AuInSnTe<sub>4</sub> (I-4) / r2SCAN+rVV10 / volume of the unit cell (Z = 2): 476.3 Å³